| compound | space group | case | method | remark | result |
|---|---|---|---|---|---|
| alpha-quartz SiO2 | P3221, no. 154 | Hf–F defect pair (Hf_Si–F_O) | r²SCAN | - | binding energy (F_O[+] + Hf_Si[0] -> (F_O–Hf_Si)[+], energy cost of separating the pair) 0.95 eV; binding energy (F_O[−] + Hf_Si[0] -> (F_O–Hf_Si)[−], energy cost of separating the pair) 0.96 eV |
| monoclinic ZrO2 | - | Sc–Ca defect pair (Sc_Zr–Ca_Zr) | PBE0 | the host may rearrange around Ca_Zr–Sc_Zr(-1); the host may rearrange around Ca_Zr(0) | binding energy (Ca_Zr[0] + Sc_Zr[−] -> (Ca_Zr–Sc_Zr)[−], energy cost of separating the pair) 0.44 eV |
| GaN | - | F–Cd defect pair (F_i–Cd_Ga) | HSE06 | Cd_Ga–F_i can rearrange into a lower defect; F_i can rearrange into a lower defect | binding energy (Cd_Ga[−] + F_i[+] -> (Cd_Ga–F_i)[0], energy cost of separating the pair) 0.53 eV; binding energy (Cd_Ga[−] + F_i[0] -> (Cd_Ga–F_i)[−], energy cost of separating the pair) 0.36 eV; binding energy (Cd_Ga[−] + F_i[−] -> (Cd_Ga–F_i)[2−], energy cost of separating the pair) -0.17 eV |
| HfO2 | Pca21 | Zr on Hf's site next to a vacancy of Hf | PBE0 | Zr_Hf–v_Hf(0) has rearranged away from the named sites; the host may rearrange around Zr_Hf–v_Hf(0); Zr_Hf–v_Hf can rearrange into a lower defect; v_Hf(0) can rearrange into a lower defect; the host may rearrange around v_Hf(0); v_Hf can rearrange into a lower defect | binding energy (Zr_Hf[0] + Vac_Hf[0] -> (Zr_Hf–Vac_Hf)[0], energy cost of separating the pair) 0.04 eV |
| rutile GeO2 | P42/mnm | N on O's site next to Si on Ge's site | HSE06 | N_O–Si_Ge(+5) may not be converged; N_O(+5) can rearrange into a lower defect; N_O(+5) may not be converged; the host may rearrange around N_O(+5) | binding energy (Fermi level at the valence band maximum, energy cost of separating the pair) 1.84 eV |
| 4H-SiC | P63mc | N on C's site next to P on Si's site | HSE06 | - | binding energy (N_C[+] + P_Si[+] -> (N_C–P_Si)[2+], energy cost of separating the pair) -1.11 eV; binding energy (N_C[+] + P_Si[+] + 2 e⁻ -> (N_C–P_Si)[0], energy cost of separating the pair) 1.12 eV |